monoclinic AgInMg2Se4 in Cm, hole trapped by its own lattice distortion; r2SCAN+rVV10 (remark: no self-trapped carrier was found); stabilisation energy of the self-trapped state: 0.00 eV
inverse spinel Ga2MgO4 in P4_122, hole trapped by its own lattice distortion; r²SCAN; stabilisation energy of the self-trapped state: 0.57 eV; energy level above the valence band maximum: 1.77 eV; distortion energy E_dist: 1.20 eV; hopping barrier: 0.09 eV
monoclinic AgCaLaTe3 in P2_1/m, hole trapped by its own lattice distortion; r2SCAN+rVV10 (remark: no self-trapped carrier was found); stabilisation energy of the self-trapped state: 0.00 eV
monoclinic Al2Cu2SeTe3 in C2, hole trapped by its own lattice distortion; r2SCAN+rVV10 (remark: no self-trapped carrier was found); stabilisation energy of the self-trapped state: 0.00 eV